DFT results

| Compound | Symmetry | System | Functional | Result |
|---|---|---|---|---|
| Ho2Pd2Pb | P4/mbm | (201) surface | the study of adsorption in HSE06+D4 (starting from r²SCAN's structures) | ΔE_H* (HSE06+D4) -0.70 eV; ΔE_N* (HSE06+D4) -0.35 eV; HSE06+D4 adsorption energy difference (H minus N) -0.35 eV |
| zinc cyanamide(110) surface | I-42d, No. 122 | - | the study of adsorption in HSE06+D4 (starting from r²SCAN's structures) | ΔE_H* (HSE06+D4) 1.27 eV |